First-principles data

PBEsol gives cubic perovskite BaFeO3 a lowest zone-center optical phonon frequency (negative if imaginary) of 172.3 cm^-1.